| compound | symmetry | functional | result |
|---|---|---|---|
| ReLi4O5 | P-1 | r2SCAN meta-GGA | electron mass (at 3° from [11−1]) 2.4 m_e; electron mass (at 19° from [111]) 3.9 m_e; electron mass (at 18° from [1−10]) 17 m_e |
| Pu2AgLi3Se6 | C2/m | r2SCAN meta-GGA | electron mass (at 2° from a) 5.6 m_e; electron mass (along b) 16 m_e |
| Mn2Sr2O4Te | Pnma | r2SCAN meta-GGA | electron mass (along a) 1.2 m_e; electron mass (along b) 4.2 m_e; electron mass (along c) 9.7 m_e |
| MnTl2I2Br2 | C2/m | r2SCAN+U+rVV10 | electron mass (along b) 0.58 m_e; electron mass (at 19° from the normal to the ab plane) 0.66 m_e; electron mass (at 19° from a) 1.0 m_e |